First-principles data

We ran r²SCAN on trigonal Ca4YSb3 (P-31m) and found that its largest atom-resolved magnetic moment is 0.10 μB, its saturation magnetic polarisation Js is 0.00 T, its magnitude of the spin polarization at the Fermi level is 0.00 % and its energy by which FM order is favored over the best competing order is -31 meV per magnetic atom.

We ran r²SCAN on orthorhombic HfFeP (Pnma) and found that its MFA critical temperature Tc is 847 K, its magnon bandwidth W is 346 meV and its spin-wave velocity along the fastest direction is 58 km/s.

We ran r²SCAN on monoclinic Ca2HfZrO6 (P2_1/c) and found that its electron effective mass is 1.00 m_e.

We ran r²SCAN on trigonal Zn5SeS4 (P3m1) and found that its refractive index for light polarized perpendicular to the c axis is 2.352 and its refractive index nc (E ∥ c) is 2.372.

When rhombohedral InSbTe2 (R-3m) is calculated with HSE06, the calculated fundamental gap including spin–orbit effects is 0.00 eV.

When RhSbTeO6 (P21) is calculated with r2SCAN+rVV10, the net magnetization is 0.0 Bohr magnetons per atom.

We ran r2SCAN+SOC on holes in Sn3SeS3 (P21/m) (remark: The undoped crystal's own electrons and holes change the coefficient by 10 μV/K or more up to 10¹⁹ per cm³ at 300 K, up to 10²⁰ at 600 K and up to 10²⁰ at 900 K, and the second set's often at heavier doping and lower temperature too. Those values, of which some even have their sign reversed, hang on the overlap, and on giving electrons and holes the same relaxation time. r2SCAN can close a real gap. HSE06 gives these bands a gap of 0.20 eV) and found that its maximum S²σ/τ at room temperature is 3.3 ×10¹⁰ W/(m K² s), its maximum S²σ/τ at 600 K is 4.9 ×10¹⁰ W/(m K² s) and its maximum S²σ/τ at 900 K is 6.0 ×10¹⁰ W/(m K² s).

When trigonal Ge5Si3O16 (P3_121) is calculated with r²SCAN, the volumetric mass density is 3.69 g cm⁻³, the signed distance to the hull of all other phases (positive above) is 47 meV/atom and the E_coh per atom is 5.51 eV atom⁻¹.